First-principles data

According to DFT-r2SCAN, ordered Sc0.25Ga0.75N (space group Cm) has a F_vib including zero-point energy at 50 K of 75 meV per atom, a F_vib including zero-point energy at 100 K of 74 meV per atom, a F_vib including zero-point energy at 200 K of 67 meV per atom, a F_vib including zero-point energy at 298 K of 53 meV per atom, a F_vib including zero-point energy at 600 K of -23 meV per atom and a F_vib including zero-point energy at 1000 K of -179 meV per atom.
At the r²SCAN with HSE06 band edges level, S vacancy in Ag2SnGeS4 (space group Pmn21) (site 4b at 0.2 0.19 0.59) (remark: further charges may be stable) shows a ZPL position for electron capture by a center of charge +2 of 1.54 eV, a Franck–Condon shift for electron capture at charge +2 of 0.66 eV, a mean phonon energy Eph for capture of an electron by the +2 charge state of 27 meV, a Huang–Rhys factor S (lower bound, electron capture, q = +2) of 24.6, a classical electron capture barrier for charge state +2 of 0.29 eV and a PL band maximum ħω_max for radiative capture of a CBM electron in charge state +2 of 0.88 eV.
According to DFT-r2SCAN, Hf3ZrCo (space group Cmmm) has an optical reflectivity R at 450 nm of 53 %, an optical reflectivity R at 550 nm of 53 %, an optical reflectivity R at 633 nm of 55 % and an optical reflectivity R at 650 nm of 55 %.
At the r²SCAN with HSE06 band edges level, N_i in CuAu-ordered Ga0.5Al0.5N (growth conditions giving the lowest defect formation energy) (remark: further charges may be stable) shows a defect formation energy E^f for a mid-gap Fermi level of 5.77 eV.